{"compound": "AlCrO3", "space_group": "R-3", "method": "r2SCAN+U", "elastic tensor component C11 [GPa]": 427, "elastic tensor component C12 [GPa]": 151, "elastic tensor component C13 [GPa]": 154, "elastic tensor component C33 [GPa]": 428, "elastic tensor component C44 [GPa]": 154, "elastic tensor component C14 [GPa]": -1.7}